Calculated properties

compound & space group & method & remark & result \\
\hline
Al2 Co3 Ta1 & P4/mmm, No. 123 & r²SCAN+rVV10 & - & volume of the unit cell (6 atoms) 72.16 Å³; volume per atom 12.03 Å³ \\
Ge2 Na1 O6 V1 & C2/c, No. 15 & r2SCAN & - & volume of the unit cell 462.0 Å³; number of atoms in the cell 40; volume per atom 11.55 Å³ \\
KNiIO6 & P312 & r2SCAN & - & volume of the unit cell (Z = 1) 129.2 Å³; volume per atom 14.35 Å³ \\
CdPo & F-43m & PBEsol+SOC & - & volume of the unit cell (8 atoms) 304.4 Å³ \\
TaTi2Sn2Se10 & C2/m & r²SCAN+D3(BJ) & - & volume of the unit cell 722.0 Å³; number of formula units Z 2 \\
Al1 La2 O6 Y1 & P4/mmm, No. 123 & PBEsol & - & volume of the unit cell (10 atoms) 132.1 Å³ \\
Ba1 P1 Pd1 & P6$_{3}$/mmc, No. 194 & LDA & - & volume of the unit cell 137.9 Å³; number of formula units Z 2 \\
Bi & C2/m & PBEsol & doubtful & volume of the unit cell (4 atoms) 129.3 Å³; volume per atom 32.32 Å³ \\
C1 Co2 P2 Sr2 & C2/m, No. 12 & r2SCAN & - & volume of the unit cell 244.0 Å³; number of formula units Z 2 \\
tausonite (STO) & - & PW91 & - & volume of the unit cell (5 atoms) 61.07 Å³; volume per atom 12.21 Å³ \\
Zr4ZnAlN2 & P-6m2 & r2SCAN & - & volume of the unit cell (8 atoms) 130.6 Å³; volume per atom 16.32 Å³ \\
Cr1 F5 Mg1 & C2/c, No. 15 & PBEsol & - & volume of the unit cell (28 atoms) 332.7 Å³; volume per atom 11.88 Å³ \\
Cu3Au-type ScPt$_{3}$ & - & PET-OMat-S (machine-learned potential) & - & volume of the unit cell 64.19 Å³; number of formula units Z 1; volume per atom 16.05 Å³ \\
Ga1 Lu2 Pt2 & C2/m, No. 12 & r2SCAN & - & volume of the unit cell 196.6 Å³; number of formula units Z 2 \\
Au2 Si2 U1 & P4/nmm, No. 129 & PBEsol & not the ground state & volume of the unit cell (10 atoms) 182.3 Å³; volume per atom 18.23 Å³ \\
gallium(III) arsenide (GaAs) & P4$_{2}$/mnm, No. 136 & PET-OMAD-S (machine-learned potential) & - & volume of the unit cell (Z = 4) 191.9 Å³ \\
barium nickel vanadate (BaNi$_{2}$V$_{2}$O$_{8}$) & R-3, No. 148 & r²SCAN+U & - & volume of the unit cell (hexagonal axes) 494.1 Å³; number of atoms in the cell 39 \\
Lu1 Nb2 Sc1 Si2 & P4mm, No. 99 & PET-MAD-S 1.6 (machine-learned potential) & - & volume of the unit cell (Z = 1) 114.4 Å³; volume per atom 19.07 Å³ \\
Ta3V(PO4)6 & P1 & r²SCAN+U & - & volume of the unit cell 479.7 Å³; number of formula units Z 1 \\
orthorhombic barium platinum oxide (BaPtO3) & Cmcm & r2SCAN & - & volume of the unit cell 274.5 Å³; number of formula units Z 4 \\
Cu2 P2 Sr1 & I4/mmm, No. 139 & r2SCAN & - & volume of the unit cell (10 atoms) 166.3 Å³; volume per atom 16.63 Å³ \\
face-centered cubic palladium & - & SCAN & - & volume of the unit cell (4 atoms) 59.48 Å³ \\
F2 H4 N2 Zr1 & C2/m, No. 12 & r²SCAN+rVV10 & - & volume of the unit cell 178.0 Å³; number of formula units Z 2 \\
L10 PtMn & - & PBE & - & volume of the unit cell (2 atoms) 29.23 Å³ \\